Computed values

Ti2HfCN2 (Imm2)
functional: PBEsol
unit-cell volume: 123.4 Å³
number of atoms in the cell: 12

LiGaSTe (Cc)
functional: r2SCAN
unit cell volume (16 atoms): 394.5 Å³

K3AgAl4O8 (P2_1)
functional: r2SCAN+rVV10
unit cell volume (32 atoms): 441.3 Å³

RbGaCl3 (C2/m)
functional: LDA
unit cell volume (20 atoms): 569.4 Å³
volume per atom: 28.47 Å³